First-principles data

## monoclinic In8O28Si7Ti [Cm]
r²SCANh results
cell volume V: 1064 Å³
number of formula units Z: 2

## cubic AlF6NaSr [F-43m]
GGA-PBE results
cell volume V (Z = 4): 513.7 Å³